chalcopyrite CdSiAs2 (I-42d): calculated and measured properties

### Band gap
| source | value | notes |
|---|---|---|
| optB88-vdW | 0.26 eV | calculated |
| r²SCAN0, on the r²SCAN structure | 2.29 eV | calculated |
| HSE | 1.44 eV | calculated |
| r²SCAN's gap plus its shift to 300 K, by r²SCAN's harmonic phonons, and in part a learned potential's expansion of a structure that it relaxed and DFT didn't, on the r²SCAN structure | 0.93 eV | calculated |
| GW (G0W0@r²SCAN) | 1.49 eV | calculated |
| revTPSS | 0.84 eV | calculated |
| G0W0@r²SCAN, on the r²SCAN structure | 1.49 eV | calculated |
| mBJ, on the r²SCAN structure | 1.52 eV | calculated |
| GW (G0W0@HSE06) | 1.66 eV | calculated |
| mBJ | 1.46 eV | calculated |
| r²SCAN | 1.08 eV | calculated |
| LDA | 0.58 eV | calculated |
| GGA-PBEsol | 0.59 eV | calculated |
| DD-r²SCANH with spin-orbit coupling, on the r²SCAN structure | 1.45 eV | calculated |
| expt. | 1.55 eV | chalcopyrite, 298 K, direct |
| expt. | 1.6 eV | - |
| expt. | 1.51 eV | chalcopyrite |
| expt. | 1.52 eV | - |

### Entropy at 300 K
| source | value | notes |
|---|---|---|
| GGA-PBEsol | 135.7 J/(K mol CdSiAs2) | calculated |
| r²SCAN | 132.6 J/(K mol CdSiAs2) | calculated |
| PET-OMAD-S (machine-learned potential) | 135.8 J/(K mol CdSiAs2) | calculated |
| expt. | 150.8 J/(mol K) | standard entropy |

### Formation energy
| source | value | notes |
|---|---|---|
| WC | -0.097 eV/atom | calculated |
| GGA-PBEsol | -0.101 eV/atom | calculated |
| LDA | -0.1 eV/atom | calculated |
| rMS-RPBEl | -0.119 eV/atom | calculated |
| AM05 | -0.108 eV/atom | calculated |
| HSE | -0.189 eV/atom | calculated |
| PBE0 | -0.193 eV/atom | calculated |
| r²SCAN | -0.204 eV/atom | calculated |
| RPBE | -0.106 eV/atom | calculated |
| r²SCAN+D3 | -0.195 eV/atom | calculated |
| OFR2 | -0.16 eV/atom | calculated |
| GGA-PBE | -0.131 eV/atom | calculated |
| PET-OMat-S+D3(BJ) (machine-learned potential) | -0.06 eV/atom | calculated |
| r²SCAN0 | -0.248 eV/atom | calculated |
| expt. | -74.5 kJ/mol, or -0.193 eV/atom | formation enthalpy |